Simulation summary

Compound  Symmetry  lab value  Theory  Formation energy [eV per atom]
Bi2TeSe2  Pnma  Bi2TeSe2 (R-3m): formation enthalpy -128 kJ/mol  r2SCAN+rVV10  -0.35